First-principles data

r²SCAN+U gives monoclinic Yb2NiIrO6 [C2/m, #12] a sizes of spin moments (with spin-orbit coupling, Yb) of 0.67 μB, a sizes of spin moments (with spin-orbit coupling, Ni) of 1.64 μB, a sizes of spin moments (with spin-orbit coupling, Ir) of 0.47 μB and a net spin moment (with spin-orbit coupling) of 0.57 μB per formula unit.